Computed values

With r²SCAN+rVV10, we obtain for trigonal AcBrH2 (P-3m1, No. 164) a formation energy of -1.28 eV per atom.

Calculations on trigonal CoGaO6Sr (P312, No. 149) with PET-OMat-S (machine-learned potential) (remark: without LO-TO splitting) yield a highest Γ-point phonon frequency of 564 cm^-1.